DFT results

[PBE] Sr2HfZrO6 (Fm-3m): unit cell volume = 576.5 Å³, number of formula units Z = 4, volume per atom = 14.41 Å³
[r2SCAN] Ni3TeO6 (R3): conventional cell volume (hexagonal axes, Z = 3) = 310.2 Å³
[r2SCAN] ZnSnAs2 (Amm2): volume of the unit cell (Z = 8) = 812.5 Å³
[PBEsol] LaMn2Ge2 (I4/mmm): unit cell volume = 175.0 Å³, number of atoms in the cell = 10
[PET-MAD-S 1.6 (machine-learned potential)] ZrNbN2 (P-3m1): unit cell volume (Z = 3) = 137.7 Å³
[r2SCAN] TmPd15In4 (P4/mmm): volume of the unit cell = 322.4 Å³, number of formula units Z = 1, volume per atom = 16.12 Å³
[WC] Zr4P (Pm-3m): unit-cell volume = 115.1 Å³, number of formula units Z = 1
[PET-OMat-S (machine-learned potential)] Ba2In2O5 (Ima2): unit-cell volume = 638.2 Å³, number of atoms in the cell = 36
[MS0] Mg2Hg2S3Se (R-3m): unit cell volume (hexagonal axes) = 479.1 Å³, number of formula units Z = 3
[MS-PBEl] SrCd3Al2 (P6/mmm): conventional cell volume (6 atoms) = 142.6 Å³, volume per atom = 23.77 Å³
[PBE] ZrHg3 (Pm-3m): unit-cell volume (4 atoms) = 88.11 Å³
[r2SCAN] Pd2AuZn6 (P-62m): unit-cell volume = 132.2 Å³, number of formula units Z = 1, volume per atom = 14.69 Å³
[r2SCAN+D4] HfSe5 (Cmcm): conventional cell volume (Z = 4) = 632.2 Å³
[rVV10] LiOsCa2O6 (Fm-3m): cell volume (40 atoms) = 457.1 Å³
[r2SCAN+rVV10] C20H26CuN4O8 (P-1): unit cell volume (59 atoms) = 526.3 Å³, volume per atom = 8.920 Å³
[PBEsol] baddeleyite-type NbNO: unit cell volume = 126.5 Å³, number of atoms in the cell = 12
[PET-OMat-S (machine-learned potential)] CaCo2N2 (I4/mcm): cell volume = 286.3 Å³, number of formula units Z = 4
[r2SCAN+U] BaSr2Cr2O8 (C2): volume of the unit cell = 372.3 Å³, number of atoms in the cell = 26, volume per atom = 14.32 Å³
[r2SCAN] NiIrCu6 (P4/mmm): unit cell volume (8 atoms) = 94.11 Å³, volume per atom = 11.76 Å³
[PBEsol] PtCu15 (P-6m2): volume of the conventional unit cell (16 atoms) = 186.0 Å³
[r2SCAN] PbZnTeO6 (P312): unit cell volume (9 atoms) = 110.1 Å³, volume per atom = 12.23 Å³
[HSE12s] LaYNi4Ga2 (P-6m2): cell volume (8 atoms) = 137.0 Å³
[r2SCAN+U] Na12Co4GeO4(CO3)4(PO4)3 (P1): cell volume = 605.8 Å³, number of atoms in the cell = 52
[r2SCAN] Sr2GeTeSe3 (Ama2): conventional cell volume (Z = 4) = 893.8 Å³
[r2SCAN+rVV10] K2PaF7 (C2/c): conventional cell volume (40 atoms) = 594.0 Å³, volume per atom = 14.85 Å³
[r2SCAN+SOC] Ga4AlP4As (I-4m2): unit-cell volume = 415.8 Å³, number of formula units Z = 2
[r2SCAN] Th2Pt4BeSi3 (P-4m2): unit cell volume (Z = 1) = 175.2 Å³
[GFN1-xTB (tight binding)] TaNbW2Se8 (Pmm2): cell volume V = 221.4 Å³, number of atoms in the cell = 12, volume per atom = 18.45 Å³
[r2SCAN] Sc6Co2Sn (Immm): unit cell volume = 726.8 Å³, number of formula units Z = 4
[r2SCAN] LiBaSH (P4/nmm): volume of the conventional unit cell (8 atoms) = 170.6 Å³
[PET-OMat-S (machine-learned potential)] 3C-SiC (F-43m): unit-cell volume (Z = 4) = 83.81 Å³
[HSE06] ZnRh2O4 spinel: unit cell volume (Z = 8) = 613.8 Å³, volume per atom = 10.96 Å³